{"compound": "cubic Mn-Ni-Cu-Ga compound MnNiCuGa", "space_group": "F-43m, No. 216", "method": "r2SCAN meta-GGA", "interband ε2 (3 eV)": 9.2, "interband ε2 (5 eV)": 7.5}
{"compound": "La2Pd3ZnAl4", "space_group": "P-4m2", "method": "r2SCAN meta-GGA", "interband ε2 (3 eV)": 6.4, "interband ε2 (5 eV)": 7.2}